According to r²SCAN, Hf3TaMn4 in P4/mmm has a magnetisation μ0M of 0.48 T and a P(EF) of -45 %.
At the r2SCAN+U and HSE06 level, Ni2V2O7 in P21/c shows a highest polar LO phonon frequency of 1000 cm^-1.
At the r2SCAN+rVV10 with HSE06 band edges level, interstitial H (H(i)) in Rb2Hg2SnTe4 in No. 12 (in the growth environment that most promotes this defect) shows a defect formation enthalpy with the Fermi energy at midgap of 1.30 eV.
According to MVS, Li2AlGaI8 in No. 5 (ε_[001] = +0.75%, uniaxial) has a calculated band gap Eg of 3.73 eV.
At the HSE06 level, TaIr2Cu in No. 71 shows a D(E) averaged from about 0.4 eV below to about 0.4 eV above EF of 0.339 states/eV per atom.
At the r²SCAN level, Y3Ti2Al9 in No. 71 shows a calculated band gap Eg of 0.00 eV.
At the r²SCAN level, Hf4InGaC2 in P-6m2 shows a free-carrier plasma energy without interband screening of 4.17 eV, a lowest bare plasma energy over all polarisations of 1.76 eV, an energy of the lowest plasmon mode of 15.88 eV, a solar absorptance at zero transmittance of 48 %, a daylight transmission at 10 nm thickness of 27 % and a hyperbolic bandwidth of 0.00 eV.
According to r²SCAN, anti-ThCr2Si2-type Er2BiO2 in No. 139 has an Er 5d projected DOS at the Fermi level (states/eV per Er atom) of 0.051, a Bi 6s projected DOS at the Fermi level (states/eV per Bi atom) of 0.015, a Bi 6p projected DOS at the Fermi level (states/eV per Bi atom) of 0.39 and an O 2p projected DOS at the Fermi level (states/eV per O atom) of 0.009.